DFT results

| Crystal | Symmetry | System | Theory | Remark | Result |
|---|---|---|---|---|---|
| chalcopyrite GaAlP₂ | - | - | rSCAN | - | average volume per atom 21 Å³ per atom |
| SrCa₃S₄ | #65 | mobile electrons | r2SCAN with spin–orbit coupling | - | 300 K Seebeck coefficient when doped to 1e+18 carriers per cubic centimeter -502 μV/K; 300 K Seebeck coefficient when doped to 1e+19 carriers per cubic centimeter -306 μV/K; 300 K Seebeck coefficient when doped to 1e+20 carriers per cubic centimeter -130 μV/K; 300 K Seebeck coefficient when doped to 1e+21 carriers per cubic centimeter -33 μV/K |
| GdBiFe₂O₆ | #26 | gap: HSE06, wavelength: 589, thickness: 500 | r2SCAN with independent particles and HSE06's gap | - | polarization anisotropy of the absorption onset 0.02 eV; abs. coeff. (589 nm) 0.00 per μm; theoretical maximum solar cell efficiency for a film 500 nm thick 1.3 %; independent-particle electronic dielectric constant 5.82; reciprocal dispersive power 14.5 |
| CsCaSbI₆ | #149 | - | r2SCAN+rVV10 | - | mean energy of the filled iodine 5p states measured from the valence band edge -1.29 eV |
| Sr₂CmO₄ | #55 | - | HSE06 | - | calculated direct gap Eg^dir 1.93 eV |
| Zr₃Pd₄Zn₂ | #12 | - | r2SCAN | - | R at λ = 450 nm 41 %; R at λ = 550 nm 47 %; R at λ = 633 nm 53 %; R at λ = 650 nm 53 % |
| SrLaIn | #62 | - | r2SCAN | - | mean Bader atomic volume of strontium 23.2 Å3; mean Bader atomic volume of lanthanum 30.5 Å3; mean Bader atomic volume of indium 51.2 Å3 |
| Ta6MoPd | I4/mmm | - | r2SCAN | - | average volume per atom 17 Å³ per atom |
| TlAgS | #62 | - | r2SCAN with spin–orbit coupling | The undoped crystal's own electrons and holes change the coefficient by 10 μV/K or more up to 10¹⁸ per cm³ at 600 K and up to 10¹⁹ at 900 K, and the second set's often at heavier doping and lower temperature too. Those values, of which some even have their sign reversed, hang on the gap, and on giving electrons and holes the same relaxation time. r2SCAN usually makes a gap too narrow. HSE06 gives these bands a gap of 0.98 eV | undoped conductivity σ along lattice vector c divided by scattering time τ at 300 K 4.4e-05 ×10¹⁸ per Ω m s; undoped conductivity σ along lattice vector c divided by scattering time τ at 600 K 0.024 ×10¹⁸ per Ω m s; undoped conductivity σ along lattice vector c divided by scattering time τ at 900 K 0.25 ×10¹⁸ per Ω m s |
| B-tantalum pentoxide | - | iron on the tantalum site (Fe_Ta) | HSE06 | further charges may be stable | (−/+) defect level above the top of the valence band 0.88 eV; (2−/−) defect level above the top of the valence band 0.90 eV; (2−/−) defect level below the bottom of the conduction band 3.80 eV; (3−/2−) defect level above the top of the valence band 3.67 eV; (3−/2−) defect level below the bottom of the conduction band 1.03 eV |
| CsTlRhCl₆ | #149 | - | HSE06 | - | calculated Eg 0.8 eV |
| LiFeF5 | C2/c | - | r2SCAN+U | - | E above hull 13 meV per atom; theoretical density 3.23 g cm⁻³ |